Computed values

Within LDA, AlBAs<sub>2</sub> (P-4m2) is found to have a computed E<sub>g</sub> of 0.5 eV.

Hf5NbRh4 (P4/mmm) was studied in r2SCAN+SOC, where its density of states N(E) averaged over approximately E<sub>F</sub> ± 0.2 eV equals 0.724 states/eV per atom.

the Mg<sub>4</sub>Pt<sub>3</sub>H<sub>4</sub> (213) surface (I4/mmm) was studied in r2SCAN, where its surface energy σ equals 1.0 J m⁻².

Within r2SCAN, Li<sub>4</sub>SrGa (Pmma) (remark: the magnetic order is undecided) is found to have a total magnetic moment per atom of 0.1 μB per atom.

Within r2SCAN+rVV10, Re(0001)/InSe(0001) (P-6m2) is found to have a minimum interfacial distance of 2.59 Å and an interface dipole of 0.734 eV.

Tb2O2Se (P-3m1) was studied in r2SCAN, where its shear modulus G equals 68 GPa and its E-modulus equals 171 GPa.

BaCaGeO4 (P21/m) was studied in r2SCAN (remark: has imaginary modes), where its high-frequency dielectric constant equals 3.17, its index of refraction equals 1.78, its birefringence Δn equals 0.058, its below-bandgap Fresnel reflectance equals 0.079, its electronic contribution to the polarizability equals 11.3 Å³ per formula unit and its highest polar LO phonon frequency equals 832 cm-1.

GdErO<sub>2</sub>Se (P3m1) was studied in r2SCAN, where its ΔH<sub>f</sub> equals -3.4 eV atom⁻¹.

manganese(III) arsenate (P2<sub>1</sub>/c) was studied in HSE06, on the structure from r2SCAN+U, of the electrons alone, at long wavelengths, where its birefringence Δn equals 0.115 and its index of refraction equals 1.954.

Within r2SCAN, CsTl2RhF6 (P21/c) is found to have a mean atomic volume of 20 Å³/atom.

Within PBEsol, Y<sub>3</sub>Au<sub>2</sub>Si (P4/mmm) (in the Y<sub>3</sub>Au<sub>2</sub>Ga lattice) is found to have an out-of-plane (c-axis) ρλ product of 21.94 10⁻¹⁶ Ω m².

kesterite Cu2ZnGeS4 (I-4) was studied in r2SCAN, where its 11 component of the elastic stiffness tensor in Voigt notation equals 114 GPa, its 12 component of the elastic stiffness tensor in Voigt notation equals 66.5 GPa, its 13 component of the elastic stiffness tensor in Voigt notation equals 68.3 GPa, its 33 component of the elastic stiffness tensor in Voigt notation equals 115 GPa, its 44 component of the elastic stiffness tensor in Voigt notation equals 51.4 GPa and its 66 component of the elastic stiffness tensor in Voigt notation equals 52.2 GPa.